According to r²SCAN+D3(BJ), C12H12N2Te2 (space group P-1) (-1.5% uniaxial strain along [001]) has a longest distance from N to its first shell of neighbours of 1.338 Å and a mean transverse strain of 0.494 %. At the HSE06+D3 level, nitrogen (N) (space group Immm, No. 71) (pressure: 1.5 GPa) shows a longest distance from N to its first shell of neighbours of 1.102 Å and a change in volume of -18.27 %.